DFT results

compound; space group; system; method; remark; defect formation enthalpy with the Fermi energy at midgap [eV]
strontium orthostannate; Cmce, No. 64; strontium interstitial, in the growth that favours it most; r2SCAN with HSE06 band edges; further charges may be stable; 2.00
BaB2Se4; Cc; Nd on Ba's site, in the growth that favours it most; r2SCAN+rVV10 with HSE06 band edges; -; 1.68
Ba2OSe; Pmn21; interstitial Se, in the growth that favours it most; r2SCAN+rVV10 with HSE06 band edges; further charges may be stable; 1.28
MgHgZn2S4; I-42m; Zn on Mg's site, in the growth that favours it most; r2SCAN with HSE06 band edges; further charges may be stable; -0.04
ordered Mg0.5Cd0.5Se; R3m, No. 160; magnesium-on-cadmium antisite defect, in the growth that favours it most; r2SCAN+rVV10 with HSE06 band edges; -; 0.01
KB21H18; C2, No. 5; hydrogen vacancy defect, site 4c at 0.24 0.78 0.23, in equilibrium with the phases into which the crystal would decompose; r2SCAN with HSE06 band edges; -; 1.41
B-type Sc2O3; C2/m; F on O's site, site 4i at 0.03 0 0.66, in the growth that favours it most; r2SCAN with HSE06 band edges; further charges may be stable; -1.54
delafossite CuScO2; R-3m; Sc on Cu's site, in the growth that favours it most; r2SCAN with HSE06 band edges; -; 5.21
ordered MgSe0.5S0.5; R-3m, No. 166; sulfur vacancy defect, in the growth that favours it most; r2SCAN with HSE06 band edges; -; 0.56
copper(I) tetrathiomolybdate; P-42m, No. 111; chlorine at the sulfur position, in the growth that favours it most; r2SCAN+rVV10 with HSE06 band edges; -; 1.09
tetragonal lead(II) oxide; -; lithium in an interstitial position, in the growth that favours it most; r2SCAN+rVV10 with HSE06 band edges; -; 1.05
CaY2O4; Cmcm, No. 63; lanthanum at the calcium position, in the growth that favours it most; r2SCAN with HSE06 band edges; further charges may be stable; -2.39
Y3Au3Sb4; I-43d; Y vacancy, in the growth that favours it most; r2SCAN with HSE06 band edges; further charges may be stable; 1.38
CuGaOS; P21/c; O vacancy, in the growth that favours it most; r2SCAN with HSE06 band edges; -; 2.00
AlV3O9; C2/c, No. 15; hydrogen in an interstitial position, in the growth that favours it most; r2SCAN with HSE06 band edges; -; -0.15
gallium niobate; C2/m, No. 12; gallium interstitial, in the growth that favours it most; r2SCAN with HSE06 band edges; further charges may be stable; 0.01
SrMgB2O5; P21/c, No. 14; silicon at the boron position, site 4e at 0.36 0.63 0.12, in the growth that favours it most; r2SCAN with HSE06 band edges; -; 0.87
AgCuAl2Te4; I-42m, No. 121; fluorine at the tellurium position, in the growth that favours it most; r2SCAN+rVV10 with HSE06 band edges; -; 2.62
4H-silicon carbide; P63mc, No. 186; strontium at the carbon position, site 2a at 0 0 0.19, in the growth that favours it most; r2SCAN with HSE06 band edges; further charges may be stable; 11.31
Cu3In2GaSe6; C2, No. 5; indium-on-gallium antisite defect, in the growth that favours it most; r2SCAN with HSE06 band edges; -; -0.01
Sr6Pd5O15; C2, No. 5; sulfur at the oxygen position, site 2b at 0 0.32 0.5, in equilibrium with the phases into which the crystal would decompose; r2SCAN with HSE06 band edges; further charges may be stable; 8.54
trirutile magnesium tantalate; -; magnesium interstitial, in the growth that favours it most; r2SCAN with HSE06 band edges; further charges may be stable; -1.33
wurtzite-stannite copper cadmium germanium sulfide; -; magnesium at the copper position, in the growth that favours it most; r2SCAN with HSE06 band edges; further charges may be stable; 0.64
Cu2TiTe3; C2/m, No. 12; magnesium at the copper position, site 4i at 0.05 0 0.15, in the growth that favours it most; r2SCAN with HSE06 band edges; -; 1.04